Calculated properties

When a (100)-oriented FO₃SeTb surface (P2₁/m) is calculated with DFT-r2SCAN (remark: about 0.5 eV more on a face of like energy; 4f levels left out), the surface semilocal electron affinity is 2.89 eV and the surface semilocal ionisation energy is 7.47 eV.

When a (010)-oriented double perovskite La₂MgO₆Ti surface is calculated with r2SCAN+rVV10, the surface semilocal electron affinity is 2.85 eV and the surface semilocal ionisation energy is 6.54 eV.